Simulation summary

rhombohedral ZrIn₃Sc₃Se₈ (R-3m, no. 166) was studied in r2SCAN+rVV10, where its convex hull distance ΔE_hull equals 26 meV atom⁻¹, its crystal binding energy relative to isolated atoms equals 4.62 eV atom⁻¹, its DOS at the Fermi level equals 0.02 per eV per atom, its γ_bare equals 0.8 mJ/(mol K²) and its crystallographic density D_x equals 5.10 g/cc.